Calculated properties

| Formula | Space group | Theory | Result |
|---|---|---|---|
| monoclinic V10Mn | C2/m | PBEsol | cell volume V (Z = 2) 277.9 Å³; volume per atom 12.63 Å³ |
| triclinic Ni2Zn13 | P-1 | r2SCAN | cell volume V 206.2 Å³; number of atoms in the cell 15 |
| rhombohedral WRuNiSi3 | R3m | MACE-MPA-0 (machine-learned potential) | cell volume V (hexagonal axes) 269.8 Å³; number of atoms in the cell 18 |
| monoclinic Hf8Ni4As3P | Cm | SevenNet-l3i5 (machine-learned potential) | cell volume V 546.4 Å³; number of formula units Z 2 |
| cubic NaCaP | F-43m | PET-OMat-S (machine-learned potential) | cell volume V 312.0 Å³; number of atoms in the cell 12 |
| tetragonal Tl2MnPdF6 | P4/mmm | HSE06 | cell volume V (10 atoms) 159.3 Å³ |
| orthorhombic Hf4FeCu3 | Pmmm | r2SCAN | cell volume V 132.2 Å³; number of formula units Z 1; volume per atom 16.52 Å³ |
| cubic LaAuSn | F-43m | r2SCAN | cell volume V (Z = 4) 338.3 Å³; volume per atom 28.19 Å³ |
| antiperovskite Ca3NBi | - | PBEsol | cell volume V (Z = 1) 114.3 Å³ |
| tetragonal ordered Hf0.4Zr0.6N | I4/mmm | r2SCAN | cell volume V (20 atoms) 236.7 Å³ |
| monoclinic KInO | C2/m | r2SCAN+rVV10 | cell volume V 266.6 Å³; number of formula units Z 4 |
| orthorhombic YScS3 | Pnma | PBE | cell volume V 428.0 Å³; number of atoms in the cell 20 |
| tetragonal LaSc2Ga2 | I4/mmm | AM05 | cell volume V 235.0 Å³; number of atoms in the cell 10 |
| orthorhombic ordered Si1.5Ge0.5C | C2221 | PBEsol | cell volume V 319.6 Å³; number of atoms in the cell 24; volume per atom 13.32 Å³ |
| tetragonal Ba2TiSnO6 | P4/mmm | rigid-ion Morse (force field) | cell volume V 134.2 Å³; number of atoms in the cell 10 |
| Mo3S2Se4 | P-3m1 | rVV10 | cell volume V (Z = 1) 181.7 Å³ |